DFT results

crystal  symmetry  case  functional  first-shell Te bond distance (max.) [Å]
lanthanum ditelluride  C2/m  +1.5% uniaxial strain along [100]  r2SCAN  3.360